According to r²SCAN+rVV10, BaSr4In2Bi (I4/mcm) has a total magnetic moment per formula unit of 0.67 μB.

At the PBEsol level, Fe3AlGe2 (P6/mmm) (remark: other calculations of this phase find no net moment) shows a total spin moment per formula unit of 4.17 μB.

According to r²SCANh, Li5TaO5 (I-4) has a net moment m per formula unit of 0.00 μ_B.

At the PBE+U level, Ca3LaCr2O8 (Amm2) (remark: another spin order may be lower) shows a total spin moment of 0.99 μB/formula unit.